First-principles data

Within r2SCAN+rVV10, C2/c Y2SiO5(20-1) on Im-3m Ta(110) (remark: this method missed its lab check) is found to have a static permittivity of the film's bulk crystal along the normal of 10.8 and an electronic permittivity of the film's bulk crystal along the normal of 3.33.
a film of trigonal SiO$_2$(10$\bar{1}$0) on Rh(111) was studied in r2SCAN+rVV10 (remark: this method missed its lab check), where its static permittivity of the film's bulk crystal along the normal equals 4.51 and its electronic permittivity of the film's bulk crystal along the normal equals 2.43.
a film of Ca(OH)$_2$(0001) on monolayer MoTe$_2$ was studied in r2SCAN+rVV10 (remark: this method missed its lab check), where its static permittivity of the film's bulk crystal along the normal equals 4.34 and its electronic permittivity of the film's bulk crystal along the normal equals 2.49.